First-principles data

Within r2SCAN, Cu8Ge (I4/mmm) is found to have a spectral width of the hyperbolic regime of 0.00 eV and a mean ε2 over 800–2500 nm (interband only, no Drude term) of 41.
Within r2SCAN+U, Rb2Ni(SeO4)2·6H2O (P21/c) is found to have a net magnetization of 0.06 μB per atom.
Within r2SCAN+U, GaV2O4 (I41/amd) is found to have a largest altermagnetic band splitting of 0.33 eV and a mean altermagnetic spin-splitting energy ⟨ΔE⟩ of 0.060 eV.
Cs2Li2PuTe4 (C2/m) was studied in r2SCAN+rVV10, where its EFG Vzz (Cs) equals -4.37 ×10²¹ V/m², its EFG asymmetry parameter η at the Cs site equals 0.01, its absolute value of eQV_zz/h at the cesium nucleus equals 0.363 MHz, its highest nuclear quadrupole resonance frequency of cesium equals 0.078 MHz, its EFG Vzz (Li) equals 0.028 ×10²¹ V/m² and its EFG asymmetry parameter η at the Li site equals 0.84.
The (10-17) surface of Ba2La2NiTe2O12 (R-3) (ending in O over O, half a plane of Ni, BaLa, TeO, O and O) was studied in r2SCAN+U, where its change in distance of the outermost O atoms from the slab midplane on relaxation equals -0.11 Å.
BiIn2IrO8 (Cmmm) was studied in r2SCAN, where its bulk elastic modulus equals 173 GPa.
LaMg2Pd2 (I4/mmm) was studied in r2SCAN, where its plasma frequency equals 4.75 eV, its Fermi velocity vF (rms) equals 6.44 ×10⁵ m/s, its electrical resistivity times electron MFP equals 14.9 ×10⁻¹⁶ Ω m², its lowest free-carrier plasma energy equals 4.65 eV, its ħω_p (max) equals 4.94 eV and its resistivity × MFP along the best axis equals 14.4 ×10⁻¹⁶ Ω m².
Within r2SCAN+rVV10 shifted to the HSE06 gap, CsErZnTe3 (Cmcm) is found to have a refractive index for 589 nm light polarised parallel to the a-axis of 2.91, an index of refraction along b at a wavelength of 589 nm of 2.61 and a refractive index at 589 nm for light polarized along c of 2.85.
Within r2SCAN+rVV10, a (100)-oriented BaCaMnTe3 surface (Cmcm) (BaCaMnTe3-terminated, with BaCaMnTe3 beneath) is found to have a change in distance of the outermost Mn atoms from the slab midplane on relaxation of -0.11 Å, a change in distance of the outermost Ba atoms from the slab midplane on relaxation of -0.20 Å and a change in distance of the outermost Ca atoms from the slab midplane on relaxation of -0.39 Å.
Within r2SCAN+rVV10, Al2SeS2 (C2/m) is found to have an average phonon frequency of the Al atoms of 298 cm-1, an average phonon frequency of the Se atoms of 147 cm-1 and an average phonon frequency of the S atoms of 261 cm-1.
Within r2SCAN+U+rVV10 shifted to the HSE06 gap, TlCuMnCl6 (C2) is found to have a n (λ = 589 nm, E at 21° to c) of 1.68, a refractive index n at 16° from [100] (λ = 589 nm) of 1.90 and an index of refraction along b at a wavelength of 589 nm of 2.23.
Within HSE06, CeAl2CmO6 (Imm2) is found to have a calculated Eg of 3.43 eV.
Within MACE-MPA-0 (machine-learned potential), Nb2Co3Ag2 (R3m) is found to have an isotropic shear modulus μ (Hill approximation) of 27.43 GPa, a Young's modulus (Voigt–Reuss–Hill average) of 77.14 GPa, a C11 of 208.0 GPa, a C12 of 135.4 GPa, a C13 of 86.49 GPa and a C33 of 204.6 GPa.
Mn4AlSnGe (P4/nmm) was studied in r2SCAN, where its formation energy from the elements equals -0.12 eV per atom.
A neutral Mn vacancy defect (Vac_{Mn}) in Ti2MnFeRh2Al2 (P-4m2) (32-site supercell) was studied in r2SCAN, where its electronic DOS in a window of about ±0.4 eV centered on the Fermi energy equals 0.357 states/eV per atom, its spin polarization around the Fermi energy equals -41.38 %, its net spin magnetic moment per cell equals 4.332 μB and its highest spin magnetic moment among all atomic sites equals 3.469 μB.
Within r2SCAN, SnGeC (P-1) is found to have a calculated Eg of 0.00 eV.